Calculated properties

formula & symmetry & functional & result \\
\hline
CaGa$_2$SiN$_4$ & I$\bar{4}$2m, tetragonal & GGA-PBEsol & volume of the unit cell 186.3 Å³; number of formula units Z 2 \\
B2 MgAg & Pm-3m & r²SCAN & volume of the unit cell 36.19 Å³; number of atoms in the cell 2 \\
Mg$_2$CdIr$_9$ & Imm2, orthorhombic & MACE-MPA-0 (machine-learned potential) & volume of the unit cell 358.7 Å³; number of atoms in the cell 24; volume per atom 14.95 Å³ \\
α-SbO$_2$ & - & optB86b-vdW & volume of the unit cell (24 atoms) 316.8 Å³ \\
NiBi & Cmcm, orthorhombic & r2SCAN+rVV10 & volume of the unit cell 147.2 Å³; number of atoms in the cell 8 \\
rhombohedral Sb & - & PET-MAD-S 1.6 (machine-learned potential) & volume of the unit cell (hexagonal axes, 6 atoms) 190.1 Å³; volume per atom 31.68 Å³ \\
MoRu$_2$IrO$_8$ & Pmmm, orthorhombic & GGA-PBE & volume of the unit cell (Z = 1) 131.3 Å³; volume per atom 10.95 Å³ \\
L21 Ni$_2$MnIn & - & GGA-PBEsol & volume of the unit cell (16 atoms) 211.5 Å³; volume per atom 13.22 Å³ \\